Task: estimate the r²SCAN result for the (110) surface of La2ON (P4/mmm).
Answer: γ_surf 0.82 J m-2